Zn2SnGeAs4 (I-4); DFT (r2SCAN); unit cell volume (16 atoms) 382.6 Å³